K6InTe4Cl (space group P63mc) was studied in r²SCAN+rVV10, where its calculated Eg of the non-polar reference phase equals 1.57 eV.

Within r2SCAN, Na3MoN3 (space group No. 9) is found to have a calculated Eg of the non-polar reference phase of 1.44 eV.

LiNbO3-type ZnSnO3 (space group R3c) was studied in r2SCAN, where its calculated Eg of the non-polar reference phase equals 2.02 eV.

vanadium dioxyfluoride (VO2F) (space group No. 9) was studied in r2SCAN, where its calculated Eg of the non-polar reference phase equals 0.57 eV.